Simulation summary

ScNiAs (space group F-43m), temperature: 300
functional: hybrid DFT (HSE06)
lattice thermal conductivity along c at 300 K by the Boltzmann equation in HSE06: 17.21 W/(m K)
rise in the lattice thermal conductivity in HSE06 at 300 K with one isotope of each element: 3.7 %

CdAu₂SnS₄ (space group P4̄2c, No. 112), temperature: 300
functional: hybrid DFT (HSE06)
lattice thermal conductivity along c at 300 K by the Boltzmann equation in HSE06: 1.02 W/(m K)